Compound, Space group, Case, Theory, Remark, Calculated band gap [eV]
In4BiTe3, I4/mmm, -, HISS, -, 0.00
orthorhombic Ca2CdO3, Immm, -, HSE06 hybrid DFT, -, 3.58
orthorhombic BaPd, Pnma, -, r2SCAN meta-GGA, -, 0.00
orthorhombic Sn2Y, Cmcm, -, MVS, -, 0.00
monoclinic C16H14N2O4Pb, C2/c, -, HSE06 hybrid DFT, -, 3.25
Ge3O12Sc2Sr3 garnet, -, -, HSE06 hybrid DFT, -, 5.24
trigonal Bi2Br9Cs2K, P-3m1, -, r2SCAN+rVV10, -, 2.74
orthorhombic Al3P2Sb, Imm2, -, DFT (PBEsol), -, 0.62
cubic AuGaZr, F-43m, -, DD-PBE0, -, 0.82
tetragonal MoO4Sn, I41md, -, PBEsol+DMFT, -, 0.00
orthorhombic AsNiSc2, Amm2, "(001) biaxial strain, ε∥ = -3%, ε⊥ = 0", r2SCAN meta-GGA, -, 0.00
tetragonal Bi2ErIO4, P4/mmm, -, HSE06 hybrid DFT, 4f levels left out, 2.33
triclinic S3V, P-1, applied [100]–[010] shear of +3%, r2SCAN+D3(BJ), -, 0.53
LiGaPaBr6, P-31c, -, HSE06 hybrid DFT, -, 3.21
orthorhombic AuC4Nb8Sn3, Imm2, under 3 GPa pressure, HSE06 hybrid DFT, -, 0.00
tetragonal AuCl3Cs perovskite, I4/mmm, at the r2SCAN+rVV10 geometry, QSGW, -, 1.61
rhombohedral BaO8Se2Zn, R-3, -, HSE06 hybrid DFT, -, 5.37
trigonal AgBr6CsPt, P312, -, HSE06 hybrid DFT, -, 2.14
monoclinic Al4CuPt, C2/m, "(100) face, t_film = 20.2 Å", r2SCAN meta-GGA, -, 0.00
Rb2TaSBr5, I4mm, -, HSE06 hybrid DFT, -, 2.86
cubic FeHfO6Sr2, Fm-3m, -, HSE06 hybrid DFT, -, 0.00
monoclinic EuPRbS4, P21/m, -, HSE06 hybrid DFT, -, 2.14
orthorhombic BeCd2Te3, Cmc21, -, HSE06 hybrid DFT, -, 2.25
Sr4NiTaO8, Cmmm, -, HSE06 hybrid DFT, -, 1.78